rhombohedral LaGe3 in R-3m was studied in r²SCAN, where its Bader partial charge averaged over La sites equals 1.46 e and its Bader partial charge averaged over Ge sites equals -0.49 e.
monoclinic RbUOSe2 in P2_1/m was studied in r²SCAN+rVV10, where its Bader partial charge averaged over Rb sites equals 0.85 e, its Bader partial charge averaged over U sites equals 2.26 e, its Bader partial charge averaged over O sites equals -1.05 e and its Bader partial charge averaged over Se sites equals -1.03 e.